Calculated properties

tetragonal Y2RuRh3Si4 (P-4m2) by r2SCAN meta-GGA => real relative permittivity (n² − k²) at 633 nm 0.63, imaginary part of the relative permittivity at 633 nm 17
monoclinic Ca2HfZrAs4 (P2/m) by r2SCAN meta-GGA => real relative permittivity (n² − k²) at 633 nm 2.7, imaginary part of the relative permittivity at 633 nm 16
Ta2Se2S (P21/m) by r2SCAN meta-GGA => real relative permittivity (n² − k²) at 633 nm 9.5, imaginary part of the relative permittivity at 633 nm 7.0
tetragonal HfTaCu (P4/nmm) by r2SCAN meta-GGA => real relative permittivity (n² − k²) at 633 nm 8.4, imaginary part of the relative permittivity at 633 nm 21
TaW3 (Fm-3m) by r2SCAN meta-GGA => real relative permittivity (n² − k²) at 633 nm -4.7, imaginary part of the relative permittivity at 633 nm 22
CoPd (R-3m) by r2SCAN meta-GGA => real relative permittivity (n² − k²) at 633 nm -13, imaginary part of the relative permittivity at 633 nm 24
cubic Sr3Rh4Si4 (I-43m) by r2SCAN meta-GGA => real relative permittivity (n² − k²) at 633 nm -0.33, imaginary part of the relative permittivity at 633 nm 13
LaCuAgSi2 (I-4m2) by r2SCAN meta-GGA => real relative permittivity (n² − k²) at 633 nm 5.0, imaginary part of the relative permittivity at 633 nm 15
Sc2HfAs3 (I4/mmm) by r2SCAN meta-GGA => real relative permittivity (n² − k²) at 633 nm 8.0, imaginary part of the relative permittivity at 633 nm 10
Ni2SbTe (Pbcm) by r2SCAN meta-GGA => real relative permittivity (n² − k²) at 633 nm -9.8, imaginary part of the relative permittivity at 633 nm 13
tetragonal CaTaVIr2 (I-4m2) by r2SCAN meta-GGA => real relative permittivity (n² − k²) at 633 nm 4.8, imaginary part of the relative permittivity at 633 nm 15
orthorhombic La2PtCuSi4 (Amm2) by r2SCAN meta-GGA => real relative permittivity (n² − k²) at 633 nm -0.09, imaginary part of the relative permittivity at 633 nm 18
orthorhombic Ni3RuSi2 (Pmc2_1) by r2SCAN meta-GGA => real relative permittivity (n² − k²) at 633 nm 3.7, imaginary part of the relative permittivity at 633 nm 20
trigonal Ti3Ni4Zn2 (P-3m1) by r2SCAN meta-GGA => real relative permittivity (n² − k²) at 633 nm 6.8, imaginary part of the relative permittivity at 633 nm 21
Sr2ScPd4Sn3 (P-4m2) by r2SCAN meta-GGA => real relative permittivity (n² − k²) at 633 nm -4.7, imaginary part of the relative permittivity at 633 nm 11
monoclinic Mg2TiNbN4 (P2/m) by r2SCAN meta-GGA => real relative permittivity (n² − k²) at 633 nm 7.5, imaginary part of the relative permittivity at 633 nm 0.71
orthorhombic Ga5Al (Cmmm) by r2SCAN meta-GGA => real relative permittivity (n² − k²) at 633 nm -62, imaginary part of the relative permittivity at 633 nm 18
tetragonal Co2TiIn (P4/mmm) by r2SCAN meta-GGA => real relative permittivity (n² − k²) at 633 nm 16, imaginary part of the relative permittivity at 633 nm 26
hexagonal Ti3Fe2Ga3 (P-62m) by r2SCAN meta-GGA => real relative permittivity (n² − k²) at 633 nm -1.1, imaginary part of the relative permittivity at 633 nm 22
orthorhombic CaScGa3 (Cmcm) by r2SCAN meta-GGA => real relative permittivity (n² − k²) at 633 nm -0.03, imaginary part of the relative permittivity at 633 nm 16
Pd4AgZn5 (P4/mmm) by r2SCAN meta-GGA => real relative permittivity (n² − k²) at 633 nm -9.9, imaginary part of the relative permittivity at 633 nm 7.5
tetragonal Sc2RuRh (P4/mmm) by r2SCAN meta-GGA => real relative permittivity (n² − k²) at 633 nm -0.54, imaginary part of the relative permittivity at 633 nm 10
Y4MgAg2Au (R-3m) by r2SCAN meta-GGA => real relative permittivity (n² − k²) at 633 nm -2.4, imaginary part of the relative permittivity at 633 nm 11
tetragonal Sc3Bi (I4/mmm) by r2SCAN meta-GGA => real relative permittivity (n² − k²) at 633 nm 4.0, imaginary part of the relative permittivity at 633 nm 17
monoclinic InGa (P2_1/m) by r2SCAN meta-GGA => real relative permittivity (n² − k²) at 633 nm -39, imaginary part of the relative permittivity at 633 nm 27
orthorhombic La2Au3Sb (Pmm2) by r2SCAN meta-GGA => real relative permittivity (n² − k²) at 633 nm 2.8, imaginary part of the relative permittivity at 633 nm 17
LaPd2Al2 (I4/mmm) by r2SCAN meta-GGA => real relative permittivity (n² − k²) at 633 nm -11, imaginary part of the relative permittivity at 633 nm 11
cubic ScWTcOs (F-43m) by r2SCAN meta-GGA => real relative permittivity (n² − k²) at 633 nm 29, imaginary part of the relative permittivity at 633 nm 35
tetragonal FePtAl2 (P4/mmm) by r2SCAN meta-GGA => real relative permittivity (n² − k²) at 633 nm 5.5, imaginary part of the relative permittivity at 633 nm 15
LaTiIr2Zn (I-4m2) by r2SCAN meta-GGA => real relative permittivity (n² − k²) at 633 nm 9.6, imaginary part of the relative permittivity at 633 nm 27
orthorhombic YIr2GaB (Cmcm) by r2SCAN meta-GGA => real relative permittivity (n² − k²) at 633 nm 1.2, imaginary part of the relative permittivity at 633 nm 17
CaAg8 (I4/mmm) by r2SCAN meta-GGA => real relative permittivity (n² − k²) at 633 nm -16, imaginary part of the relative permittivity at 633 nm 6.1